hybrid DFT (HSE06) predicts that K2SiSe3 in C2/m has a computed band gap of 2.77 eV. HISS gives CoMnV6 in Cmmm, orthorhombic (at 10 GPa) a computed band gap of 0.00 eV.